DFT results

Ni2Dy5Sb in I4/mcm
functional: r2SCAN meta-GGA
phonon energy ħω below which 50% of the resistivity ρ(77 K) arises: 5.5 meV

Y4Ag3Al in P4/mmm
functional: r2SCAN meta-GGA
phonon energy ħω below which 50% of the resistivity ρ(77 K) arises: 7.0 meV